Calculated properties

formula; theory; remark; result
CaCN2(01-12) grown on rhombohedral GeTe(11-20); r²SCAN+rVV10; -; "work per unit area to separate the interface into two free surfaces 0.38 J m-2; shortest distance across the interface 2.14 Å; interface dipole Δ -0.85 eV"
Fm-3m ThSe(100) on Cmc21 Mg2PN3(100); r²SCAN+rVV10; this method failed a lab check: work of separation; work per unit area to separate the interface into two free surfaces 0.74 J m-2
BeO(10-10) grown on KCl(100); r²SCAN+rVV10; -; "work per unit area to separate the interface into two free surfaces 0.667 J m-2; shortest distance across the interface 2.46 Å; interface dipole Δ 1.28 eV"
Fm-3m TaC(100) on P-6m2 NbN(10-10); r²SCAN+rVV10; -; "work per unit area to separate the interface into two free surfaces 1.60 J m-2; shortest distance across the interface 2.24 Å; work function of TaC minus that of NbN -1.79 eV"